DFT results

Mg3NiSbTe2 (10-17) surface (#160) by r2SCAN meta-GGA (remark: on the Mg side of (10−17), nearest to Ni) → barrier to splitting gaseous H2 in r2SCAN 0 eV